Calculated properties

According to DFT-PBEsol, Ga5Cu3Y2 [P4mm, No. 99] has a total magnetic moment of 0.00 μB per formula unit.

According to DFT-r2SCAN, glaserite-type Rb3LuP2O8 has a net moment of 0.00 μB/formula unit.

At the RPBE level, Cs2HfTiBr6 [P-3m1] (remark: another spin order may be lower) shows a total moment μ_tot of 2.00 μB per formula unit.

At the r2SCAN+U level, CrAl2Cu3O6 [C2/m, No. 12] shows a total spin moment of 0.00 μB per formula unit.

At the DFT-r2SCAN level, ZnMgS2 [I-42d, No. 122] shows a total magnetic moment per formula unit of 0.00 μB.

According to r2SCAN+rVV10, Cs6Ag3MnTa2Te12 [Fddd] has a total moment μ_tot of 0.00 μB per formula unit.

According to optB88-vdW, almandine garnet Al2Fe3Si3O12 (remark: in its own antiferromagnetic order) has a total magnetic moment per formula unit of 0.00 μB.

According to DFT-r2SCAN, Sn8PdNi7 [P-1, No. 2] has a magnetic moment of 0.00 μB per formula unit.